Computed values

At the r2SCAN+rVV10 level, Ca6NiMn2N6 in R-3 shows a magnetic moment of 0.00 Bohr magnetons per atom.
According to r2SCAN meta-GGA, BeV2C2 in R-3m, rhombohedral has a magnetic moment of 0.00 Bohr magnetons per atom.
At the DFT (PBE) level, AlBO3 in C2/c shows a magnetic moment of 0.00 Bohr magnetons per atom.
According to r2SCAN meta-GGA, LiCoPd2 in Fm-3m has a magnetic moment of 0.00 Bohr magnetons per atom.
According to r2SCAN meta-GGA, Cr3K4O6Br7 in P-1, triclinic has a magnetic moment of 0.15 Bohr magnetons per atom.
According to r2SCAN meta-GGA, MgAgAs in F-43m has a magnetic moment of 0.00 Bohr magnetons per atom.
At the DFT (PBE) level, SnCuNiZr in F-43m, cubic shows a magnetic moment of 0.00 Bohr magnetons per atom.
At the r2SCAN+rVV10 level, Th2SbAsN2 in P-4m2 shows a magnetic moment of 0.00 Bohr magnetons per atom.
At the r2SCAN meta-GGA level, In2SbO5 in Cmcm, orthorhombic shows a magnetic moment of 0.00 Bohr magnetons per atom.
According to DFT (PBEsol), Sn3CdP8 in R-3, rhombohedral has a magnetic moment of 0.00 Bohr magnetons per atom.
According to r2SCAN meta-GGA, AlBeRh in P4/nmm, tetragonal has a magnetic moment of 0.00 Bohr magnetons per atom.
According to r2SCAN meta-GGA, Ru3Ni3La2B4 in P6/mmm, hexagonal has a magnetic moment of 0.00 Bohr magnetons per atom.
According to r2SCAN+rVV10, α-TiO in C2/m, monoclinic (remark: the magnetic order is undecided) has a magnetic moment of 0.00 Bohr magnetons per atom.
At the DFT (PBE) level, AuLaGe in P6_3/mmc, hexagonal shows a magnetic moment of 0.00 Bohr magnetons per atom.
At the r2SCAN meta-GGA level, PtCs2F6 in P-3m1, trigonal shows a magnetic moment of 0.00 Bohr magnetons per atom.
At the r2SCAN meta-GGA level, NbOs3 in P63/mmc shows a magnetic moment of 0.00 Bohr magnetons per atom.
At the r2SCAN+U level, Cs3CrF5 in P4/mbm shows a magnetic moment of 0.00 Bohr magnetons per atom.
At the r2SCAN+U level, Mn2CO6Se in R3, rhombohedral shows a magnetic moment of 0.00 Bohr magnetons per atom.
According to r2SCAN meta-GGA, Be5Ca in P6/mmm, hexagonal has a magnetic moment of 0.00 Bohr magnetons per atom.
According to vdW-DF-cx, BiK in Pmma, orthorhombic has a magnetic moment of 0.00 Bohr magnetons per atom.
At the r2SCAN meta-GGA level, cubic Na3SbSe4 in I-43m shows a magnetic moment of 0.00 Bohr magnetons per atom.
According to r2SCAN meta-GGA, GdHI in P-6m2, hexagonal has a magnetic moment of 2.65 Bohr magnetons per atom.
At the r2SCAN meta-GGA level, Th2CN4 in P-3m1, trigonal shows a magnetic moment of 0.00 Bohr magnetons per atom.
According to r2SCAN meta-GGA, AuBiTe in Pca2_1, orthorhombic has a magnetic moment of 0.00 Bohr magnetons per atom.